formula & space group & method & remark & result \\
\hline
HfTi3Rh6 & P21/m & DFT (r2SCAN) & - & states at the Fermi level 0.56 per eV per atom \\
defect chalcopyrite ZnGa2Se4 & I-4 & hybrid DFT (HSE06) & - & electronic permittivity 6.45; refractive index 2.54; birefringence 0.031; reflectance below the gap 0.189; electronic polarisability 26.1 Å³ per formula unit \\
PaHBr2 & P63/mmc & r2SCAN+rVV10 & - & electrons per atom (filled shells, Pa 6d) 2.1; band centre from the Fermi level (filled shells, Pa 6d) -5.22 eV; electrons per atom (filled shells, Pa 5f) 2.0; band centre from the Fermi level (filled shells, Pa 5f) -1.11 eV; electrons per atom (filled shells, H 1s) 1.0; band centre from the Fermi level (filled shells, H 1s) -5.51 eV \\
Cr3RhS6 & R-3 & DFT (r2SCAN) & without LO-TO splitting & top optical phonon 387 cm⁻¹ \\